DFT results

Compound & Space group & Case & Method & Remark & Surface energy γ [J/m^2] \\
\hline
CoCuIn3 & P3m1 & (11-20) surface, 8.8 Å film & DFT-HSE06 & doubtful: it includes the strain energy of another functional's geometry & 0.99 \\
(112)-oriented Hf$_2$Ni$_3$Rh$_3$ surface & Pmmm, No. 47 & top layer Hf$_2$Ni$_3$Rh$_3$, then Hf$_2$Ni$_3$Rh$_3$ & DFT-r2SCAN & - & 2.31 \\
(101)-oriented LiFe$_2$AlRh$_2$O$_8$ surface & P4$_3$2$_1$2, No. 96 & - & r2SCAN+U & - & 1.71 \\
(11$\bar{2}$1)-oriented Rh$_3$Sn$_2$Ge surface & P$\bar{6}$2m, No. 189 & - & DFT-r2SCAN & - & 1.43 \\
(100)-oriented GaSe surface & I$\bar{4}$, No. 82 & - & r2SCAN+rVV10 & - & 0.49 \\
(0001)-oriented HgCd$_3$Ta$_4$O$_{14}$ surface & R$\bar{3}$m, No. 166 & - & DFT-r2SCAN & - & 1.31 \\
(001)-oriented SrRuO$_4$ surface & I4$_1$/a, No. 88 & top layer 2 O, then SrRu & DFT-r2SCAN & - & 0.49 \\
(100)-oriented V$_4$Ru$_4$Ir$_5$ surface & I4/m, No. 87 & film thickness 14.5 Å & CHGNet 0.3.0 (machine-learned potential) & - & 1.86 \\